Simulation summary

Crystal; Symmetry; System; Method; Remark; Result
ordered In1.5Ga0.5O3; Ia-3; (332)-oriented surface, top layer O (out of In2O2), then half a plane of In2O2, In4O6 (out of In4O8) and O, from the bulk band edges; DFT-HSE06; -; E_vac − E_CBM 4.66 eV
AuZr2Sb3; P-4m2; -; DFT-r2SCAN; -; "Fermi-level DOS projected onto Zr 4d orbitals (per eV per Zr atom) 0.87; Fermi-level DOS projected onto Au 5d orbitals (per eV per Au atom) 0.12; Fermi-level DOS projected onto Sb 5s orbitals (per eV per Sb atom) 0.007; Fermi-level DOS projected onto Sb 5p orbitals (per eV per Sb atom) 0.23"
ZnIn2Te2Se2; P1; -; r²SCAN and r²SCAN+rVV10; -; "maximum Pockels coefficient r_max 6.34 pm/V; largest EO figure of merit n³r 147 pm/V; largest n³r divided by the dielectric constant along the field 13.1 pm/V"
BiNiSe; P3m1; -; r²SCAN+rVV10; -; "volume-normalised absorption cross-section of a small spherical particle in water over 400–700 nm 15 μm²/μm³; volume-normalised absorption cross-section of a small spherical particle in water over 700–1350 nm 5.4 μm²/μm³"
Ni2CuSn; I4/mmm; -1% biaxial strain in the (001) plane; DFT-HSE06; doubtful: it relaxed to a cell whose proportions differ from the given one's by over 8%; lowest ω_opt(Γ) (< 0 if imaginary) 155.0 cm-1
La3Ir2Pd2Sn4; Immm; -; DFT-r2SCAN; -; "unscreened intraband plasma energy 2.72 eV; minimum unscreened plasma energy over polarizations 2.31 eV; lowest volume plasmon energy Ep 12.06 eV; solar absorptance at zero transmittance 50 %; T_lum (film thickness 10 nm) 33 %; spectral extent of optical hyperbolicity 0.00 eV"
In10As27Se63 glass (at.%); -; -; DFT-r2SCAN; a learned potential made the glass; DC dielectric constant 13.417
Li12Ge2S5; R-3m; -; HSE06 with spin-orbit coupling; -; "Rashba-like share of the spin pattern at the bottom of the conduction band (HSE06 hybrid functional) 0.00 %; valley splitting Δv of the valence band edge at the HSE06 level 0.000 meV; HSE06+SOC band gap indirectness (E_dir − Eg) 0.37 eV"
Pd6Si5; P21/m; -; DFT-r2SCAN; -; dNN(Pd–Si) 2.34 angstrom
Si→Se substitution at the WSi2(110)/Si(111) junction interface; -; 0.49×10¹⁴ atoms/cm²; DFT-r2SCAN; "the contact is strongly strained; an idealized interface; this method failed its lab check"; "energy of segregation from the silicon interior to the interface -1.83 eV; interface segregation energy with respect to a bulk-like site in WSi2 -2.96 eV"
Sn2TeSe6; C2/m; -; r²SCAN+rVV10; -; "computed direct gap Eg^dir 1.08 eV; computed band-gap energy (incl. SOC) 0.30 eV"
Ir3Mn; I4/mmm; -; DFT-r2SCAN; -; product of resistivity and electron mean free path along the least favourable axis 18.9 ×10⁻¹⁶ Ω m²